Computed values

Calculations on LiSr2ReO6 (I4/m) with DFT-PBEsol yield a cell volume (Z = 2) of 242.0 Å³ and a volume per atom of 12.10 Å³.
Calculations on Nb2Mo2CN3 (P2/m, no. 10) with r2SCAN+rVV10 yield a cell volume (8 atoms) of 82.51 Å³.
With r2SCAN+rVV10, we obtain for Ag2Hg2NiF18 (P-3, no. 147) a cell volume of 299.2 Å³, a number of formula units Z of 1 and a volume per atom of 13.01 Å³.
With DFT-PBEsol, we obtain for MgPtPd2 (P4/mmm, no. 123) a cell volume (Z = 1) of 59.66 Å³.
Calculations on BaNi3 (R-3m, no. 166) with DFT-PBEsol yield a cell volume (hexagonal axes, 12 atoms) of 223.8 Å³.
With DFT-r2SCAN, we obtain for MnCoGe2 (Cmcm, no. 63) a cell volume of 229.1 Å³ and a number of atoms in the cell of 16.
Calculations on HgTlInSnBr4 (Cm, no. 8) with PET-MAD-S 1.6 (machine-learned potential) yield a cell volume of 533.2 Å³, a number of atoms in the cell of 16 and a volume per atom of 33.33 Å³.
Calculations on Fe2Pt3Mn3 (P4mm, no. 99) with MACE-MPA-0 (machine-learned potential) yield a cell volume of 108.8 Å³ and a number of atoms in the cell of 8.
With DFT-r2SCAN, we obtain for PbBiO2F (Pmn21, no. 31) a cell volume of 175.7 Å³ and a number of formula units Z of 2.
Calculations on Hf3V2S2Se8 (P3m1, no. 156) with PBE+D3(BJ) yield a cell volume of 324.2 Å³, a number of atoms in the cell of 15 and a volume per atom of 21.62 Å³.
Calculations on FrRb2SnF7 (P4/mbm, no. 127) with DFT-r2SCAN yield a cell volume of 429.4 Å³ and a number of atoms in the cell of 22.
Calculations on Ga6P4AsSb (P3m1) with DFT-HSE06 yield a cell volume (Z = 1) of 265.5 Å³.
Calculations on TiIrO4 (I41md, no. 109) with SevenNet-0 (machine-learned potential) yield a cell volume (Z = 4) of 264.0 Å³.
Calculations on Nb4AlC3 (P63/mmc) with revTPSS yield a cell volume of 205.8 Å³ and a number of formula units Z of 2.
Calculations on Ca4Hf3TiO11 (Pm, no. 6) with DFT-r2SCAN yield a cell volume of 251.8 Å³, a number of formula units Z of 1 and a volume per atom of 13.25 Å³.
With SevenNet-l3i5 (machine-learned potential), we obtain for Nb2Ti3Mo4 (P-3m1, no. 164) a cell volume (9 atoms) of 150.3 Å³.
Calculations on PbHgS2 (P3m1, no. 156) with DFT-PBEsol yield a cell volume (Z = 1) of 104.1 Å³.
Calculations on Co5F12 (P2/m, no. 10) with r2SCAN+U yield a cell volume of 210.5 Å³ and a number of formula units Z of 1.
With DFT-PBEsol, we obtain for Mg2Hf2SnO8 (C2/m, no. 12) a cell volume (26 atoms) of 326.6 Å³.
Calculations on Sr2YAgTe4 (P2/m, no. 10) with DFT-PBEsol yield a cell volume (Z = 1) of 253.6 Å³.
With DFT-r2SCAN, we obtain for PbSnS2 (R3m, no. 160) a cell volume (hexagonal axes) of 310.8 Å³ and a number of atoms in the cell of 12.
With PBE0, we obtain for Fe2As (diiron arsenide) (P4/nmm, no. 129) a cell volume (Z = 2) of 85.86 Å³.
Calculations on TaW3 (Cmmm, no. 65) with DFT-r2SCAN yield a cell volume (8 atoms) of 130.7 Å³.
Calculations on BaBC7 (P-6m2, no. 187) with DFT-PBEsol yield a cell volume (9 atoms) of 115.3 Å³.
Calculations on AgSb2Se4 (C2/m, no. 12) with r2SCAN+rVV10 yield a cell volume (14 atoms) of 359.9 Å³ and a volume per atom of 25.71 Å³.
Calculations on V4O7 (P-1) with BEEF-vdW yield a cell volume of 227.5 Å³ and a number of formula units Z of 2.
With DFT-r2SCAN, we obtain for MgY2Sc (P4/mmm) a cell volume (4 atoms) of 114.5 Å³.
Calculations on MnIr2 (Cm, no. 8) with r2SCAN+rVV10 yield a cell volume of 166.7 Å³ and a number of formula units Z of 4.
Calculations on NaLiBe2Sb2 (P-3m1, no. 164) with PET-OMAD-S (machine-learned potential) yield a cell volume of 116.3 Å³ and a number of formula units Z of 1.
Calculations on Rh3Sn (Pm-3m, no. 221) with DFT-r2SCAN yield a cell volume of 60.40 Å³ and a number of formula units Z of 1.
Calculations on BaAu3Si (P4/nmm, no. 129) with DFT-HSE06 yield a cell volume (10 atoms) of 229.1 Å³.
Calculations on Sr2FePdO6 (R-3, no. 148) with DFT-r2SCAN yield a cell volume (hexagonal axes, Z = 3) of 352.5 Å³.